First-principles data

monoclinic Cu₂MgGeSe₃Te in No. 8 by DFT-PBEsol → lowest optical phonon at the zone centre (negative if imaginary) 47.86 cm⁻¹
tetragonal InLiO₂ in No. 122 by DFT-PBEsol → lowest optical phonon at the zone centre (negative if imaginary) 118.2 cm⁻¹, mean electronic relative permittivity 4.137, long-wavelength refractive index (mean over directions) 2.034, birefringence (extraordinary less ordinary index) 0.042
monoclinic Hg₂Te₂Se₃S in No. 8 by r²SCAN+D3(BJ) → lowest optical phonon at the zone centre (negative if imaginary) -44.85 cm⁻¹
tetragonal Zr₂LaBaO₆ in No. 123 by DFT-PBEsol → lowest optical phonon at the zone centre (negative if imaginary) -78.93 cm⁻¹
tetragonal Ga₂AgLiTe₄ in No. 82 by DFT-r2SCAN → lowest optical phonon at the zone centre (negative if imaginary) 39.05 cm⁻¹
trigonal Ba₃Se₂Te in No. 164 by DFT (LDA) → lowest optical phonon at the zone centre (negative if imaginary) 61.66 cm⁻¹
In2Al2Sb3As in R3m by PBEsol+SOC → lowest optical phonon at the zone centre (negative if imaginary) 30.37 cm⁻¹
MoSi2-type AlAu₂ by PET-OMat-S (machine-learned potential) → lowest optical phonon at the zone centre (negative if imaginary) 76.13 cm⁻¹
BaAs2Bi in C2/m by DFT (LDA) → lowest optical phonon at the zone centre (negative if imaginary) 26.35 cm⁻¹
triclinic C₂F₆O₃ in No. 2, under 3 GPa by r²SCAN+D3(BJ) → lowest optical phonon at the zone centre (negative if imaginary) 51.36 cm⁻¹
tetragonal AgLaSi in No. 109, cell parameters taken from LaZnSi by DFT-PBEsol → lowest optical phonon at the zone centre (negative if imaginary) 83.61 cm⁻¹
Hf4AuN2S in P-6m2 by DFT-PBEsol → lowest optical phonon at the zone centre (negative if imaginary) 63.58 cm⁻¹, resistivity from phonons at 300 K (in the basal plane) 31.28 μΩ cm, resistivity from phonons at 300 K (along c) 81.46 μΩ cm, electron-phonon coupling constant λ 0.491, electrons' mean free path at 300 K 4.896 nm